Calculated properties

VSrNaS4 (space group P2_1/m, monoclinic) by r²SCAN => electron density of states mass 1.6 m_e, effective density of conduction states at 300 K 5e+19 per cm³, distance to the next conduction band 0.27 eV, hole mass 1.3 m_e, hole density of states mass 2.1 m_e, effective density of valence states at 300 K 7.4e+19 per cm³
Cs2SrEuBi2 (space group P-4m2) by r2SCAN+U => Neel temperature 17 K, mean field temperature 33 K, Curie Weiss temperature -35 K, magnon bandwidth 2.5 meV, fastest magnon speed 1.5 km/s
Rh2SrB2 (space group Fddd, orthorhombic) by r2SCAN + spin-orbit coupling (remark: The undoped crystal's own electrons and holes change the coefficient by 10 μV/K or more up to 10²¹ per cm³ at 300 K, up to 10²¹ at 600 K and up to 10²¹ at 900 K, and the second set's often at heavier doping and lower temperature too. Those values hang on the overlap, and on giving electrons and holes the same relaxation time. r2SCAN can close a real gap. HSE06 gives these bands no gap) => undoped Seebeck coefficient (a, 300 K) -6 μV/K, undoped Seebeck coefficient (a, 600 K) -18 μV/K, undoped Seebeck coefficient (a, 900 K) -33 μV/K, undoped Seebeck coefficient (b, 300 K) 21 μV/K, undoped Seebeck coefficient (b, 600 K) 39 μV/K, undoped Seebeck coefficient (b, 900 K) 49 μV/K
UInF6 (space group Fm-3m, cubic) by r2SCAN+U => energy above hull 182 meV/atom, density 3.51 g/cm³
α-Ga4GeO8, Ga on the Ge site by r2SCAN with HSE06 band edges => transition level above valence band (0/-1) 1.33 eV, transition level below conduction band (0/-1) 2.91 eV
Rb3TaO8 (space group I-42m, tetragonal) by r²SCAN => vibrational free energy (50 K) 56 meV/atom, vibrational free energy (100 K) 52 meV/atom, vibrational free energy (200 K) 35 meV/atom, vibrational free energy (298 K) 10 meV/atom, vibrational free energy (600 K) -105 meV/atom, vibrational free energy (1000 K) -313 meV/atom
TaRhGaO6 (space group P4_2nm, tetragonal) by r²SCAN => field gradient Vzz (Ga) 2.46 ×10²¹ V/m², field gradient's asymmetry (Ga) 0.42, quadrupole coupling size (Ga) 10.2 MHz, highest NQR line (Ga) 5.23 MHz, field gradient Vzz (Rh) -14.9 ×10²¹ V/m², field gradient's asymmetry (Rh) 0.27
PuTl2LiBr6 (space group P2_1/c, monoclinic) by r2SCAN+U => energy above hull 28 meV/atom, density 5.83 g/cm³